Calculated properties

Crystal, Symmetry, Functional, Result
WFeCo2, P4/mmm, r2SCAN, unscreened Drude plasma energy 4.37 eV; smallest principal value of unscreened ħω_p 4.05 eV; lowest volume plasmon energy E_p 16.88 eV; fraction of incident sunlight absorbed by an opaque specimen 36 %; visible light transmittance of a 10 nm film 9 %; hyperbolic spectral bandwidth Δ(ħω) 0.00 eV
Pt5Si, "C2/m, No. 12", r2SCAN, unscreened Drude plasma energy 4.18 eV; smallest principal value of unscreened ħω_p 3.95 eV; lowest volume plasmon energy E_p 19.95 eV; LSPR quality factor −ε′/ε″ (λ = 633 nm) 0.43; fraction of incident sunlight absorbed by an opaque specimen 34 %; visible light transmittance of a 10 nm film 21 %
PrB2C2, "P4/mbm, No. 127", r2SCAN, unscreened Drude plasma energy 5.09 eV; smallest principal value of unscreened ħω_p 4.78 eV; fraction of incident sunlight absorbed by an opaque specimen 52 %; visible light transmittance of a 10 nm film 63 %; hyperbolic spectral bandwidth Δ(ħω) 0.00 eV
BaIn5, "P6/mmm, No. 191", r2SCAN, unscreened Drude plasma energy 5.50 eV; smallest principal value of unscreened ħω_p 3.36 eV; lowest volume plasmon energy E_p 10.50 eV; LSPR quality factor −ε′/ε″ (λ = 633 nm) 1.2; fraction of incident sunlight absorbed by an opaque specimen 25 %; visible light transmittance of a 10 nm film 23 %
Mg3Al4Ge2, "P-62m, No. 189", r2SCAN, unscreened Drude plasma energy 5.73 eV; smallest principal value of unscreened ħω_p 5.06 eV; lowest volume plasmon energy E_p 14.97 eV; LSPR quality factor −ε′/ε″ (λ = 633 nm) 0.09; fraction of incident sunlight absorbed by an opaque specimen 33 %; visible light transmittance of a 10 nm film 10 %
MgFeRh2, Fm-3m, r2SCAN, unscreened Drude plasma energy 4.91 eV; lowest volume plasmon energy E_p 8.11 eV; fraction of incident sunlight absorbed by an opaque specimen 41 %; visible light transmittance of a 10 nm film 15 %; mean imaginary part of the interband dielectric function from 800 to 2500 nm 18
Ca2Rh3Ir2B4, "Fmmm, No. 69", r2SCAN, unscreened Drude plasma energy 3.51 eV; smallest principal value of unscreened ħω_p 3.22 eV; lowest volume plasmon energy E_p 17.38 eV; fraction of incident sunlight absorbed by an opaque specimen 50 %; visible light transmittance of a 10 nm film 26 %; hyperbolic spectral bandwidth Δ(ħω) 0.00 eV
NbBeBi, "Cmcm, No. 63", r2SCAN+rVV10, unscreened Drude plasma energy 3.88 eV; smallest principal value of unscreened ħω_p 2.01 eV; lowest volume plasmon energy E_p 17.41 eV; fraction of incident sunlight absorbed by an opaque specimen 48 %; visible light transmittance of a 10 nm film 24 %; hyperbolic spectral bandwidth Δ(ħω) 0.00 eV
CaRu2Ga3, "P6/mmm, No. 191", r2SCAN, unscreened Drude plasma energy 3.78 eV; smallest principal value of unscreened ħω_p 2.58 eV; lowest volume plasmon energy E_p 5.46 eV; fraction of incident sunlight absorbed by an opaque specimen 48 %; visible light transmittance of a 10 nm film 34 %; hyperbolic spectral bandwidth Δ(ħω) 0.00 eV
Rb3Hg4F12, "Im-3, No. 204", r2SCAN, unscreened Drude plasma energy 1.95 eV; lowest volume plasmon energy E_p 1.28 eV; width of the transparent window on the high-energy side of the plasmon 3.01 eV; fraction of incident sunlight absorbed by an opaque specimen 78 %; visible light transmittance of a 10 nm film 98 %; mean imaginary part of the interband dielectric function from 800 to 2500 nm 0.20
BaRhAl, "Pnma, No. 62", r2SCAN, unscreened Drude plasma energy 3.40 eV; smallest principal value of unscreened ħω_p 3.16 eV; lowest volume plasmon energy E_p 9.71 eV; LSPR quality factor −ε′/ε″ (λ = 633 nm) 0.15; fraction of incident sunlight absorbed by an opaque specimen 42 %; visible light transmittance of a 10 nm film 30 %
Ir2PtB2, "I4/mmm, No. 139", r2SCAN, unscreened Drude plasma energy 6.50 eV; smallest principal value of unscreened ħω_p 1.67 eV; lowest volume plasmon energy E_p 12.16 eV; LSPR quality factor −ε′/ε″ (λ = 633 nm) 0.28; fraction of incident sunlight absorbed by an opaque specimen 32 %; visible light transmittance of a 10 nm film 23 %
Pd8InSi2, "C2/m, No. 12", r2SCAN, unscreened Drude plasma energy 4.67 eV; smallest principal value of unscreened ħω_p 4.41 eV; LSPR quality factor −ε′/ε″ (λ = 633 nm) 0.50; fraction of incident sunlight absorbed by an opaque specimen 36 %; visible light transmittance of a 10 nm film 32 %; hyperbolic spectral bandwidth Δ(ħω) 0.00 eV
Sr2Ga5Ge, "Cmcm, No. 63", r2SCAN, unscreened Drude plasma energy 2.87 eV; smallest principal value of unscreened ħω_p 2.54 eV; lowest volume plasmon energy E_p 12.88 eV; fraction of incident sunlight absorbed by an opaque specimen 43 %; visible light transmittance of a 10 nm film 17 %; hyperbolic spectral bandwidth Δ(ħω) 0.00 eV
TiAl3-type TaPd3, -, r2SCAN, unscreened Drude plasma energy 4.55 eV; smallest principal value of unscreened ħω_p 4.05 eV; lowest volume plasmon energy E_p 9.96 eV; interband threshold energy E_ib 0.49 eV; fraction of incident sunlight absorbed by an opaque specimen 47 %; visible light transmittance of a 10 nm film 16 %
Sr2Ga2Ge3, "Cmcm, No. 63", r2SCAN, unscreened Drude plasma energy 3.77 eV; smallest principal value of unscreened ħω_p 3.07 eV; lowest volume plasmon energy E_p 12.93 eV; LSPR quality factor −ε′/ε″ (λ = 633 nm) 0.05; fraction of incident sunlight absorbed by an opaque specimen 40 %; visible light transmittance of a 10 nm film 23 %
Nb3MoGa, Imma, r2SCAN, unscreened Drude plasma energy 2.80 eV; smallest principal value of unscreened ħω_p 2.45 eV; lowest volume plasmon energy E_p 10.54 eV; LSPR quality factor −ε′/ε″ (λ = 633 nm) 0.03; fraction of incident sunlight absorbed by an opaque specimen 36 %; visible light transmittance of a 10 nm film 12 %
Nb2Co2Ga, "P4/mbm, No. 127", r2SCAN, unscreened Drude plasma energy 2.53 eV; smallest principal value of unscreened ħω_p 2.25 eV; lowest volume plasmon energy E_p 18.03 eV; fraction of incident sunlight absorbed by an opaque specimen 41 %; visible light transmittance of a 10 nm film 13 %; hyperbolic spectral bandwidth Δ(ħω) 0.00 eV
La2Au4Zn5, Fmmm, r2SCAN, unscreened Drude plasma energy 3.47 eV; smallest principal value of unscreened ħω_p 2.84 eV; lowest volume plasmon energy E_p 11.29 eV; LSPR quality factor −ε′/ε″ (λ = 633 nm) 0.25; fraction of incident sunlight absorbed by an opaque specimen 38 %; visible light transmittance of a 10 nm film 28 %
La4Pd12As, Im-3m, r2SCAN, unscreened Drude plasma energy 2.91 eV; lowest volume plasmon energy E_p 10.29 eV; fraction of incident sunlight absorbed by an opaque specimen 51 %; visible light transmittance of a 10 nm film 28 %; mean imaginary part of the interband dielectric function from 800 to 2500 nm 24
Ba2Mg6AgGa, "R-3m, No. 166", r2SCAN, unscreened Drude plasma energy 2.73 eV; smallest principal value of unscreened ħω_p 2.16 eV; lowest volume plasmon energy E_p 9.26 eV; LSPR quality factor −ε′/ε″ (λ = 633 nm) 0.36; fraction of incident sunlight absorbed by an opaque specimen 37 %; visible light transmittance of a 10 nm film 23 %
Ca3Bi2O, "Cmcm, No. 63", r2SCAN+rVV10, unscreened Drude plasma energy 4.99 eV; smallest principal value of unscreened ħω_p 0.11 eV; lowest volume plasmon energy E_p 2.63 eV; width of the transparent window on the high-energy side of the plasmon 0.01 eV; fraction of incident sunlight absorbed by an opaque specimen 46 %
Y2Sn5, "Pmmn, No. 59", r2SCAN, unscreened Drude plasma energy 4.54 eV; smallest principal value of unscreened ħω_p 2.43 eV; lowest volume plasmon energy E_p 14.11 eV; LSPR quality factor −ε′/ε″ (λ = 633 nm) 0.33; fraction of incident sunlight absorbed by an opaque specimen 34 %; visible light transmittance of a 10 nm film 23 %
Zr2IrPdCu2Al2, "P-4m2, No. 115", r2SCAN, unscreened Drude plasma energy 3.56 eV; lowest volume plasmon energy E_p 15.24 eV; fraction of incident sunlight absorbed by an opaque specimen 49 %; visible light transmittance of a 10 nm film 27 %; hyperbolic spectral bandwidth Δ(ħω) 0.00 eV; mean imaginary part of the interband dielectric function from 800 to 2500 nm 24